Calculated properties

## Ti5Si3(0001) on Th3N4(0001)
r²SCAN+rVV10 results
remark: this method failed a lab check: work of separation
work of separation: 2.13 J/m²

## TaBS (P-3m1, no. 164)
r²SCAN+rVV10 results
quadrupole coupling size (B): 0.378 MHz
highest NQR line (B): 0.189 MHz
field gradient Vzz (S): -2.71 ×10²¹ V/m²
field gradient's asymmetry (S): 0.00
quadrupole coupling size (S): 4.55 MHz
highest NQR line (S): 2.28 MHz

## B4N3P (P3m1, no. 156)
DFT (LDA) results
formation energy: -0.88 eV/atom

## Cs2PuBr5Cl (I4mm)
r²SCAN+rVV10 results
distance to the next valence band of its spin: 0.02 eV

## γ-Y2Si2O7, F dopant on an O site (FO), Wyckoff site 4e at 0.29, 0.55, 0.14, growth conditions giving the lowest defect formation energy
r²SCAN with HSE06 band edges results
remark: further charges may be stable
formation energy with Fermi level in mid gap: 0.38 eV

## FrCo(SO4)2 (P-1)
r²SCAN+U results
net magnetic moment: 0.00 μB/atom

## bilayer of MoNCl3
r²SCAN+rVV10 results
remark: this method failed a lab check: normal stiffness
normal stiffness: 34.6 GPa/nm

## Ca2Zn3 (Cmcm)
DFT (r2SCAN) results
permittivity at 633 nm (ε1): -15
permittivity at 633 nm (ε2): 8.2

## La5Al (C2/m, no. 12)
DFT (r2SCAN) results
energy above hull: 51 meV/atom
cohesive energy: 4.00 eV/atom
density: 5.70 g/cm³

## TiTa5Al2C4 (P3m1, no. 156), Mg dopant on a Ti site (MgTi), 1/4 substitution
DFT (r2SCAN) results
density of states within about 0.4 eV of the Fermi level: 0.274 states/eV per atom

## BaSrAmHfO6 (P-1)
DFT (r2SCAN) results
quadrupole coupling size (Sr): 51.8 MHz
highest NQR line (Sr): 8.55 MHz

## Sr2Pd4P3 (I-4m2)
DFT (r2SCAN) results
field gradient Vzz (Sr): 2.54 ×10²¹ V/m²
field gradient's asymmetry (Sr): 0.30
quadrupole coupling size (Sr): 18.8 MHz
highest NQR line (Sr): 3.10 MHz

## Zr2BrCl3 (P-6m2, no. 187)
r²SCAN+rVV10 results
field gradient Vzz (Br): 6.49 ×10²¹ V/m²
field gradient's asymmetry (Br): 0.00
quadrupole coupling size (Br): 48.4 MHz
highest NQR line (Br): 24.2 MHz

## YSc2Cu (Pnma)
DFT (r2SCAN) results
mean Bader basin volume (Y): 20.6 Å³
mean Bader basin volume (Sc): 20.1 Å³
mean Bader basin volume (Cu): 32.6 Å³

## MgO (I4/m)
HSE06+BSE results
binding energy of the lowest direct exciton: 0.727 eV
energy of the lowest bright exciton: 4.263 eV
refractive index at 589 nm with excitons: 1.715
experimental value: MgO (Fm-3m): exciton binding energy 0.089 eV, refractive index 1.736 (mean index)

## Rb3WCl2F6 (P-3m1, no. 164)
r²SCAN+U results
field gradient Vzz (Rb): 3.34 ×10²¹ V/m²
field gradient's asymmetry (Rb): 0.38
quadrupole coupling size (Rb): 10.8 MHz
highest NQR line (Rb): 5.53 MHz
field gradient Vzz (W): -27.6 ×10²¹ V/m²
field gradient's asymmetry (W): 0.01